DFT results

Sr₃IrO₆ (strontium iridium oxide) [P2₁/c] by HSE06 -> ε_inf 4.59, n 2.14, Δn 0.048, electronic zero-frequency reflectivity R(0) 0.132, electronic dipole polarizability 19.1 Å³ per formula unit
GaAlSb₂ (gallium aluminum antimonide) [I4̄2d], Sb vacancy defect (Vac_Sb) by HSE06 (remark: further charges may be stable) -> ε(+/0) − E_v 0.71 eV, E_c − ε(+/0) 0.70 eV, ε(0/3-) − E_v 0.78 eV, E_c − ε(0/3-) 0.63 eV
NbZn₃ contact on SiGe(110) by r2SCAN with HSE06 band edges (remark: this method failed its lab check) -> Schottky barrier height for electrons 0.62 eV, Schottky barrier height for holes 0.41 eV
YPtZn₂Al intermetallic [Imm2] by r2SCAN -> imaginary part of the dielectric constant due to interband transitions at 0.5 eV 69, imaginary part of the dielectric constant due to interband transitions at 0.75 eV 46, imaginary part of the dielectric constant due to interband transitions at 1 eV 36, imaginary part of the dielectric constant due to interband transitions at 1.25 eV 29, imaginary part of the dielectric constant due to interband transitions at 1.5 eV 22, imaginary part of the dielectric constant due to interband transitions at 2 eV 9.9
NbPd2 [I4/mmm] by r2SCAN -> mean ε2 over 800–2500 nm (interband only, no Drude term) 18
CuTi₄S₈ (copper titanium sulfide) [F4̄3m] by r2SCAN (remark: metallic, and in good metals electrons carry most of the heat) -> electronic thermal conductivity from the Wiedemann–Franz law at 300 K 5.6 W/m-K, K/μ 2.06, longitudinal acoustic velocity 5.95 km s⁻¹, v_t 3.23 km s⁻¹, average acoustic velocity 3.61 km s⁻¹, Debye temperature 404 K, κ_min 0.98 W/m-K
RePd₂ intermetallic [Cmcm], lattice fixed to that of ReNi₂ by HSE06 -> softest optical mode frequency at q = 0 (negative if unstable) 156.3 cm-1
Ag₆Cu₃F₁₄ (silver copper fluoride) [P3] by r2SCAN -> total magnetic moment per atom 0.22 μ_B/atom
RbAlS₂ (rubidium aluminum sulfide) [C2/c] by r2SCAN+D4 -> harmonic mean of the directional hole effective masses 1.623 m0
C7H5F2NO [P21/c] by r2SCAN+rVV10 -> number of 2p electrons per nitrogen atom in filled states 4.1, band center ε_2p − E_VBM of occupied N states -5.06 eV, number of 2p electrons per fluorine atom in filled states 5.3, band center ε_2p − E_VBM of occupied F states -5.64 eV
Zr2Nb [I4/mmm] by LAK -> calculated band-gap energy 0.00 eV
NiPd4CuGa2 [P4/mmm] by r2SCAN -> calculated band-gap energy 0.00 eV